Simulation summary

PET-OMAD-S+D3(BJ) (machine-learned potential) gives orthorhombic SnSiO4 (space group Pmn21, #31) a volume of the unit cell of 117.7 Å³, a number of atoms in the cell of 12 and a volume per atom of 9.811 Å³. PBE predicts that monoclinic Mg3Ho7Fe2 (space group Cm, #8) has a volume of the unit cell of 1207 Å³, a number of atoms in the cell of 48 and a volume per atom of 25.14 Å³. PBE predicts that trigonal AgNiPdSn (space group P3m1, #156) has a volume of the unit cell (4 atoms) of 69.68 Å³ and a volume per atom of 17.42 Å³. rev-vdW-DF2 gives orthorhombic Pt3In (space group Cmmm, #65) a volume of the unit cell (8 atoms) of 131.6 Å³. r2SCAN+U gives CaFe11O16 (space group P1) a volume of the unit cell (Z = 1) of 313.6 Å³. rMS-RPBEl gives Rb2ZnHgF6 (space group Fm-3m) a volume of the unit cell of 696.9 Å³ and a number of formula units Z of 4. r2SCAN predicts that rhombohedral MnF3 (space group R-3c, #167) has a volume of the unit cell (hexagonal axes, Z = 6) of 325.2 Å³. PBE gives rhombohedral CaSnF6 (space group R-3, #148) a volume of the unit cell (hexagonal axes) of 444.7 Å³ and a number of atoms in the cell of 24. r2SCAN gives orthorhombic CsBS2 (space group Immm, #71) a volume of the unit cell (16 atoms) of 422.3 Å³. r2SCAN predicts that Co2PdAl3 (space group P4/mmm) has a volume of the unit cell (Z = 1) of 73.59 Å³. PBEsol gives tetragonal InVO4 (space group I41/a, #88) a volume of the unit cell of 262.1 Å³ and a number of formula units Z of 4. revPBE gives NiCdBi8 (space group C222) a volume of the unit cell (Z = 2) of 626.2 Å³.